Measured properties

In the laboratory, Zr (P63/mmc, hcp) shows a Sommerfeld coefficient of 2.8 mJ/(mol K²).
In the laboratory, LaIn3 shows a Sommerfeld coefficient of 6.28 mJ/(mol K²).
According to lab measurements, Tc has a Sommerfeld coefficient of 4 mJ/(mol K²).
In the laboratory, HfN (Fm-3m, B1) shows a Sommerfeld coefficient of 2.72 mJ/(mol K²).